DFT results

| Compound | Space group | Theory | Result |
|---|---|---|---|
| Mg$_4$Cd$_2$SSe$_2$Te$_3$ | Cm | DFT (PBE) | unit cell volume 734.7 Å³; number of formula units Z 2; volume per atom 30.61 Å³ |
| HfS$_2$ | P6$_3$mc | PET-OMat-S+D3(BJ) (machine-learned potential) | conventional cell volume 130.6 Å³; number of atoms in the cell 6 |
| BaB$_2$C$_4$ | C2 | SCAN | unit cell volume 186.5 Å³; number of formula units Z 2 |
| SrPdNiSb$_2$ | P4/nmm | SevenNet-l3i5 (machine-learned potential) | cell volume V 227.2 Å³; number of atoms in the cell 10; volume per atom 22.72 Å³ |
| Lu2CuAl3 | Cm | HSE12s | volume of the unit cell 235.7 Å³; number of atoms in the cell 12 |
| Cu3SbS4 | Pmn21 | DFT (PBEsol) | volume of the conventional unit cell 303.3 Å³; number of formula units Z 2 |
| PdSeO$_4$ | C2/c | optB86b-vdW | unit-cell volume (24 atoms) 359.3 Å³ |
| LaPtGe$_2$Sn | I4mm | r²SCAN+rVV10 | unit cell volume 218.9 Å³; number of atoms in the cell 10 |
| SnGePb$_3$ | Cm | DFT (r2SCAN) | volume of the conventional unit cell (20 atoms) 732.5 Å³ |
| YScO$_4$ | Cm | hybrid DFT (HSE06) | unit cell volume (12 atoms) 140.3 Å³; volume per atom 11.69 Å³ |
| Mg$_2$In | P$\bar{6}$2m | DFT (r2SCAN) | conventional cell volume (9 atoms) 203.7 Å³ |
| CaMgSn$_2$O$_6$ | Pmn2$_1$ | DFT (PBEsol) | volume of the unit cell 234.3 Å³; number of atoms in the cell 20 |
| LiCuP$_2$ | C2/m | r²SCAN-L | volume of the conventional unit cell 141.5 Å³; number of formula units Z 2 |
| Nb$_5$IrGa$_2$ | I4/mmm | MACE-MPA-0 (machine-learned potential) | volume of the conventional unit cell 271.8 Å³; number of atoms in the cell 16 |
| Ca$_4$ZnO$_5$ | R$\bar{3}$m | SevenNet-l3i5 (machine-learned potential) | volume of the conventional unit cell (hexagonal axes, Z = 3) 398.4 Å³ |
| CuMo6S8 | R-3 | DFT (r2SCAN) | unit cell volume (hexagonal axes) 808.2 Å³; number of formula units Z 3; volume per atom 17.96 Å³ |
| TiSi3C4 | P3m1 | PET-OMat-S (machine-learned potential) | cell volume V (8 atoms) 89.53 Å³ |
| Y$_2$Sc$_4$Au$_3$C$_3$ | C2/c | DFT (r2SCAN) | cell volume 848.6 Å³; number of atoms in the cell 48 |
| Cr$_3$FeCo$_4$ | Fmm2 | DFT (r2SCAN) | cell volume V 330.3 Å³; number of formula units Z 4 |
| HgPbO3 | R-3c | MACE-MPA-0 (machine-learned potential) | unit cell volume (hexagonal axes, 30 atoms) 446.2 Å³; volume per atom 14.87 Å³ |
| Hf6Hg4C5 | P-3m1 | DFT (r2SCAN) | volume of the unit cell (15 atoms) 247.7 Å³ |
| InGaPSb | Pmm2 | PBE+D3(BJ) | unit cell volume 108.2 Å³; number of formula units Z 1; volume per atom 27.04 Å³ |
| RbInS2 | C2/c | DFT (PBE) | cell volume (Z = 16) 1997 Å³ |
| Cd$_2$SeTe | I$\bar{4}$2d | PET-OMat-S (machine-learned potential) | unit cell volume 528.0 Å³; number of formula units Z 4 |